{"formula": "Sc2Zr2Rh3", "sg": "R-3m", "xc": "r²SCAN", "Im ε_inter at ħω = 0.5 eV": 27, "Im ε_inter at ħω = 0.75 eV": 23, "Im ε_inter at ħω = 1 eV": 26, "Im ε_inter at ħω = 1.25 eV": 26, "Im ε_inter at ħω = 1.5 eV": 25, "Im ε_inter at ħω = 2 eV": 18}
{"formula": "Y2PtAuGa4", "sg": "Amm2", "xc": "r²SCAN", "Im ε_inter at ħω = 0.5 eV": 29, "Im ε_inter at ħω = 0.75 eV": 28, "Im ε_inter at ħω = 1 eV": 21, "Im ε_inter at ħω = 1.25 eV": 29, "Im ε_inter at ħω = 1.5 eV": 33, "Im ε_inter at ħω = 2 eV": 23}
{"formula": "orthorhombic AlMgB14", "xc": "r²SCAN", "Im ε_inter at ħω = 3 eV": 3.0, "Im ε_inter at ħω = 5 eV": 8.9}
{"formula": "Mg2Ag5Au", "sg": "Pbam", "xc": "r²SCAN", "Im ε_inter at ħω = 0.5 eV": 72, "Im ε_inter at ħω = 0.75 eV": 20, "Im ε_inter at ħω = 1 eV": 8.5, "Im ε_inter at ħω = 1.25 eV": 4.6, "Im ε_inter at ħω = 1.5 eV": 2.8, "Im ε_inter at ħω = 2 eV": 2.6}
{"formula": "tetragonal SnAl4Ag3Ca2", "sg": "P-4m2", "xc": "r²SCAN", "Im ε_inter at ħω = 3 eV": 14, "Im ε_inter at ħω = 5 eV": 4.7}
{"formula": "Ti2S3", "sg": "P21/m", "xc": "r²SCAN", "Im ε_inter at ħω = 0.5 eV": 55, "Im ε_inter at ħω = 0.75 eV": 46, "Im ε_inter at ħω = 1 eV": 26, "Im ε_inter at ħω = 1.25 eV": 11, "Im ε_inter at ħω = 1.5 eV": 6.6, "Im ε_inter at ħω = 2 eV": 6.9}
{"formula": "SrCaNi4Si2", "sg": "P-6m2", "xc": "r²SCAN", "Im ε_inter at ħω = 3 eV": 7.1, "Im ε_inter at ħω = 5 eV": 4.8}
{"formula": "rhombohedral ZnCuPd2Sc4", "sg": "R-3m", "xc": "r²SCAN", "Im ε_inter at ħω = 3 eV": 7.4, "Im ε_inter at ħω = 5 eV": 8.9}
{"formula": "tetragonal SnIn3Au4Sr2", "sg": "P-4m2", "xc": "r²SCAN", "Im ε_inter at ħω = 3 eV": 5.9, "Im ε_inter at ħω = 5 eV": 5.1}
{"formula": "Zr8Ta", "sg": "I4/mmm", "xc": "r²SCAN", "Im ε_inter at ħω = 0.5 eV": 44, "Im ε_inter at ħω = 0.75 eV": 35, "Im ε_inter at ħω = 1 eV": 25, "Im ε_inter at ħω = 1.25 eV": 26, "Im ε_inter at ħω = 1.5 eV": 28, "Im ε_inter at ħω = 2 eV": 17}
{"formula": "MgNb2C", "sg": "P63/mmc", "xc": "r²SCAN", "Im ε_inter at ħω = 3 eV": 11, "Im ε_inter at ħω = 5 eV": 9.3}
{"formula": "tetragonal PtNiSrSi2", "sg": "I-4m2", "xc": "r²SCAN", "Im ε_inter at ħω = 3 eV": 11, "Im ε_inter at ħω = 5 eV": 6.0}